Crystal  Space group  Case  Theory  Remark  Result
MoP(0001) on a WS$_2$(0001) substrate  -  -  r2SCAN+rVV10  this method failed a lab check: work of separation  work of separation W$_{sep}$ 2.38 J/m^2
Ba3MnHf2O9  P-3m1  -  r2SCAN+U  -  phonon free energy at 50 K 56 meV/atom; phonon free energy at 100 K 54 meV/atom; phonon free energy at 200 K 43 meV/atom; phonon free energy at 298 K 24 meV/atom; phonon free energy at 600 K -74 meV/atom; phonon free energy at 1000 K -260 meV/atom
La2Pt2O7  Fd-3m  -  r2SCAN  -  Fröhlich polaron constant α of conduction electrons 1.75; electron polaron stabilization energy 71 meV; electron polaron effective mass 1.6 mₑ; Fröhlich α (holes) 2.18; polaron binding energy E$_p$ (holes) 89 meV; effective mass of the hole polaron 2.7 mₑ
double perovskite NbInCa$_2$O$_6$  -  -  r2SCAN  -  electron DOS effective mass 1.0 mₑ; conduction-band effective DOS at 300 K 2.6e+19 per cm³; gap to the next-higher conduction band 0.00 eV; hole effective mass 4.6 mₑ; hole density-of-states effective mass 12 mₑ; effective density of states at the valence band edge at 300 K 1e+21 per cm³
Pt$_5$Ti  Cmmm, #65  (100) surface, thickness t = 7.7 Å  r2SCAN  -  mean nearest-neighbour distance 2.641 Å; geometric slab thickness excluding atomic radii 5.718 Å; closest atom–atom distance 2.600 Å
FeBiB$_2$O$_6$  R$\bar{3}$, #148  -  HISS  not the ground state  wavenumber of the lowest-lying optical phonon at the Brillouin zone centre (negative if imaginary) 117.8 cm⁻¹
Al3AgCe  I4mm  -  r2SCAN  -  magnetic moment per atom 0.0 μ_B/atom
In$_7$N$_3$P$_3$As  Imm2, #44  -  r2SCAN  -  D$_{calc}$ 5.674 g/cm3; mean nearest-neighbour distance 2.362 Å; unit-cell edge length a 3.957 Å; lattice parameter b 3.958 Å; lattice constant c 37.88 Å; average first-shell bond length around the In site 2.393 Å
InZnF$_5$  C2/c, #15  -  r2SCAN shifted to the HSE06 gap  -  n(589 nm) at 3° from c 1.47; refractive index at 589 nm nearly parallel to a* 1.48; refractive index n$_b$ at 589 nm 1.49
V$_2$PuHgO$_8$  C2/m, #12  -  r2SCAN  -  theoretical energy gap 1.3 eV
Pd$_4$S(001) on a GeAsSe(001) substrate  -  -  r2SCAN+rVV10  this method failed a lab check: work of separation  work of separation W$_{sep}$ 1.69 J/m^2
Sr$_2$GeSe$_4$  P2$_1$/m, #11  in the Sr$_2$GeS$_4$ lattice  PBEsol  -  wavenumber of the lowest-lying optical phonon at the Brillouin zone centre (negative if imaginary) -29.28 cm⁻¹